DFT results

Compound  Symmetry  Theory  C11 [GPa]  C12 [GPa]  C13 [GPa]  C33 [GPa]  C44 [GPa]  C15 [GPa]
MnPd2O6  P-31m  r2SCAN+rVV10  352  89.0  28.3  47.5  17.6  12.4